First-principles data

Task: estimate the r2SCAN result for a (110)-oriented cubic BaF2 surface (top layer a half layer of BaF2, then BaF2, from the bulk band edges).
Answer: surface electron affinity -0.1 eV

Q: What does r²SCAN+rVV10 give for monoclinic HfSeS (space group P21/m)?
A: The field gradient Vzz (Hf) is -3.13 ×10²¹ V/m², the field gradient's asymmetry (Hf) is 0.15, the quadrupole coupling size (Hf) is 255 MHz, the highest NQR line (Hf) is 54.6 MHz, the field gradient Vzz (Se) is 0.95 ×10²¹ V/m² and the field gradient's asymmetry (Se) is 0.56.

Q: What does r²SCAN+U give for tetragonal IrCoBiO6 (space group P42nm) (600 K)?
A: The lattice thermal conductivity within one 100 nm grain (a) is 3.6 W/(m K), the lattice thermal conductivity within one 100 nm grain (b) is 3.6 W/(m K) and the lattice thermal conductivity within one 100 nm grain (c) is 3.3 W/(m K).

Task: estimate the r²SCAN + spin-orbit coupling result for electrons in KScS2 (space group R-3m).
Answer: Seebeck coefficient at 900 K (doping 1e+18 per cm³) -730 μV/K, Seebeck coefficient at 900 K (doping 1e+19 per cm³) -532 μV/K, Seebeck coefficient at 900 K (doping 1e+20 per cm³) -336 μV/K and Seebeck coefficient at 900 K (doping 1e+21 per cm³) -156 μV/K

Task: estimate the r²SCAN+rVV10 result for cadmium cyanamide (01-12)/RbNdS2(10-14).
Answer: work of separation 0.59 J/m², shortest distance across 2.43 Å and interface dipole 0.63 eV

Q: What does r²SCAN+rVV10 give for monoclinic SrSb3Se6 (space group P21/m)?
A: The formation energy is -0.7 eV per atom.

Task: estimate the r2SCAN result for rhombohedral Au4Mg3Ge (space group R-3m).
Answer: reflectance (450 nm) 80 %, reflectance (550 nm) 78 %, reflectance (633 nm) 76 % and reflectance (650 nm) 76 %

Task: estimate the AMSET without the carriers' screening of phonons (r²SCAN's bands fitted to HSE06's, with spin-orbit coupling) result for orthorhombic ZnK2Te2 (space group Ibam).
Answer: mobility of electrons at 600 K by AMSET 5 cm²/(V s), peak power factor with electrons at 600 K by AMSET 3.6 μW/(cm K²), Seebeck coefficient with 10¹⁹ electrons per cm³ at 600 K by AMSET -419 μV/K, peak figure of merit with electrons at 600 K for an assumed lattice 0.19, mobility of electrons at 600 K by AMSET along the second-best axis 5 cm²/(V s) and rate at which polar phonons scatter electrons in the pure crystal at 600 K 455.4 per ps

Task: estimate the r²SCAN shifted to the HSE06 gap result for hemimorphite (Zn4Si2O7(OH)2·H2O).
Answer: onset of direct absorption at 1 per μm 5.50 eV, calculated onset above band gap 0.27 eV, onset of direct absorption at 10 per μm 6.48 eV, direct absorption at 589 nm 0.00 per μm and efficiency of an ideal solar cell 0.5 μm thick by direct absorption 0.0 %

Q: What does r²SCAN+rVV10 give for monoclinic La6Ge2Te3S (space group C2/m)?
A: The interband ε2 (3 eV) is 7.5 and the interband ε2 (5 eV) is 8.8.

Q: What does r2SCAN give for Y2PdPt4Si3 (space group P-4m2)?
A: The unscreened plasma energy of free electrons is 4.34 eV, the least unscreened plasma energy over polarisations is 2.65 eV, the lowest plasmon is 16.75 eV, the plasmonic quality −ε1/ε2 at 633 nm is 0.23, the sunlight absorbed by an opaque piece is 42 % and the daylight through a 10 nm film is 36 %.

Task: estimate the r²SCAN+rVV10 with HSE06 band edges result for the Ba3As2O8(01-12)/cubic lanthanum oxide (110) heterojunction.
Answer: valence offset (film less substrate) -1.30 eV and conduction offset (film less substrate) 0.05 eV